| Compound | Space group | System | Theory | HSE06 min(CBO, VBO) vs. InP [eV] | Hybrid-functional (HSE06) hole barrier ΔE_v from InP for the most stable surface [eV] | HSE06 conduction band offset relative to InP for the most stable surface [eV] |
|---|---|---|---|---|---|---|
| HgGa2Se2 | R-3m | (0001) surface | band alignment (HSE06, as a correction to r²SCAN+rVV10) | 0.06 | 0.06 | 0.22 |